Li2MgGa in F-43m by isotropic Eliashberg theory in r2SCAN => superconducting transition temperature from isotropic Eliashberg theory 0.1 K
Ti3WC4 in R-3m, #166 by isotropic Eliashberg theory in PBEsol => superconducting transition temperature from isotropic Eliashberg theory 4.3 K
YZnGe in P-6m2 by isotropic Eliashberg theory in PBEsol => superconducting transition temperature from isotropic Eliashberg theory 1.5 K
Hf2Nb3H in I-4m2, #119 by isotropic Eliashberg theory in PBEsol => superconducting transition temperature from isotropic Eliashberg theory 8.5 K
Ra5Ba in Cmmm, #65 by isotropic Eliashberg theory in PBEsol => superconducting transition temperature from isotropic Eliashberg theory 0.0 K
SrSn2 in Imma, #74 by isotropic Eliashberg theory in PBEsol => superconducting transition temperature from isotropic Eliashberg theory 2.6 K
CaRu2P2 in I4/mmm, #139 by isotropic Eliashberg theory in PBEsol => superconducting transition temperature from isotropic Eliashberg theory 0.0 K
Th2Sc in I4/mmm by isotropic Eliashberg theory in PBEsol => superconducting transition temperature from isotropic Eliashberg theory 1.4 K